Within r²SCAN, sinoite (Si2N2O) (-0.5% uniaxial strain along [001]) is found to have a longest O bond length in the first coordination shell of 1.625 Å and a mean transverse strain ε_trans of 0.056 %.